First-principles data

| Crystal | Space group | Theory | Remark | Result |
|---|---|---|---|---|
| rocksalt MnTe | Fm-3m | LAK | not the ground state | conventional cell volume (8 atoms) 214.2 Å³; volume per atom 26.77 Å³ |
| hexagonal Hf2Si | P-62m | PBEsol | - | cell volume 166.4 Å³; number of atoms in the cell 9; volume per atom 18.49 Å³ |
| cubic Au | Fm-3m | r2SCAN | - | cell volume V 70.14 Å³; number of atoms in the cell 4; volume per atom 17.54 Å³ |
| cubic SnTi3 | Pm-3m | PET-OMat-S (machine-learned potential) | - | unit cell volume 71.92 Å³; number of formula units Z 1 |
| cubic AgAl4Co3 | Im-3m | PET-OMat-S (machine-learned potential) | - | conventional cell volume (16 atoms) 205.0 Å³ |
| tetragonal CuPtW | I4mm | HSEsol | - | cell volume V (6 atoms) 82.56 Å³ |
| MgNiGa2 | Cmcm | PBE | - | unit-cell volume 253.3 Å³; number of formula units Z 4 |
| tetragonal BaMgTe2 | I4/mcm | r2SCAN+rVV10 | - | volume of the unit cell 527.2 Å³; number of atoms in the cell 16 |
| trigonal La2Pt6Si | P-3m1 | r2SCAN | - | unit-cell volume (Z = 1) 168.8 Å³ |
| tetragonal GaLa2N2Zn | P4mm | r2SCAN | - | volume of the conventional unit cell (6 atoms) 107.9 Å³ |
| rocksalt CsH | - | PET-OMATPES (a learned potential that was trained on r2SCAN), at its own relaxed structure and not DFT's | - | unit-cell volume (8 atoms) 261.3 Å³; volume per atom 32.66 Å³ |
| rhombohedral GaIn3V | R-3m | PBEsol | - | cell volume (hexagonal axes) 345.3 Å³; number of atoms in the cell 15 |
| rhombohedral H2IPr | R-3m | r2SCAN+rVV10 | - | unit cell volume (hexagonal axes) 478.1 Å³; number of atoms in the cell 24 |
| monoclinic BaCdZn | C2/m | HSE06 | - | cell volume (Z = 4) 356.7 Å³; volume per atom 29.72 Å³ |
| hexagonal AlRhTh | P-62m | PBEsol | - | cell volume 179.9 Å³; number of atoms in the cell 9 |
| austenitic GaMnNi2 | - | PET-OMat-S (machine-learned potential) | - | volume of the unit cell (16 atoms) 193.9 Å³ |